Computed values

Q: What does PBEsol give for Nb2GaC MAX phase (space group P63/mmc)?
A: The cell volume (Z = 2) is 113.4 Å³ and the volume per atom is 14.17 Å³.

Task: estimate the r2SCAN result for TaAu5 (space group C2/m, no. 12).
Answer: cell volume (Z = 2) 211.7 Å³

Q: What does MACE-MPA-0 (machine-learned potential) give for AlBN2 (space group P-4m2, no. 115)?
A: The cell volume is 32.58 Å³ and the number of atoms in the cell is 4.

Task: estimate the PBE result for Pd3Zn (space group P63/mmc, no. 194).
Answer: cell volume 119.9 Å³ and number of atoms in the cell 8

Q: What does r2SCAN+U give for PbBiNiNbO6 (space group R3, no. 146)?
A: The cell volume (hexagonal axes) is 388.5 Å³ and the number of formula units Z is 3.

Task: estimate the PBE result for In3AlAs4 (space group R3m).
Answer: cell volume (hexagonal axes, 24 atoms) 676.9 Å³

Q: What does r2SCAN give for ThHfN2Te (space group Pmmm, no. 47)?
A: The cell volume (Z = 2) is 206.4 Å³ and the volume per atom is 20.64 Å³.

Task: estimate the r2SCAN+D3(BJ) result for BiSeBr (space group P21/m, no. 11).
Answer: cell volume (Z = 2) 192.1 Å³

Q: What does PET-OMat-S (machine-learned potential) give for RhPt3 (space group Pm-3m)?
A: The cell volume is 60.85 Å³ and the number of formula units Z is 1.

Q: What does PET-OMAD-S (machine-learned potential) give for WRh8 (space group I4/mmm, no. 139)?
A: The cell volume (18 atoms) is 246.3 Å³.

Q: What does SevenNet-l3i5+D3(BJ) (machine-learned potential) give for TiS2O6 (space group P-3m1)?
A: The cell volume is 125.3 Å³ and the number of atoms in the cell is 9.

Q: What does r2SCAN give for Cs3Ag3AsP (space group R3m, no. 160)?
A: The cell volume (hexagonal axes, 24 atoms) is 784.8 Å³.